Computed values

r²SCAN+rVV10 predicts that the HfN(100)–single-layer PtTe2 interface (remark: the sheet didn't stay whole) has an unrelaxed interfacial cleavage energy of 1.56 J m⁻², a vertical distance between the monolayer and the surface of 2.90 Å, a contact work function of 2.31 eV and a change in E_vac after adding the 2D layer of 2.20 eV.